First-principles data

1. HfCu5Zn7 (space group Imm2): r2SCAN meta-GGA wavelength (dip in reflectance) 400 nm, reflectance (dip in reflectance) 46 %